Simulation summary

Experimentally, BiSI (Pnma) has a density of 6.87 g/cm³ (298 K, X-ray). With rev-vdW-DF2, we obtain for BiSI (P3m1) a ρ_calc of 6.23 g cm⁻³.
Calculations on La3O2NSe (R3m) (temperature: 300) with Boltzmann equation in r²SCAN yield a r2SCAN direction-averaged lattice thermal conductivity κL at 300 K of 5.7 W/m·K.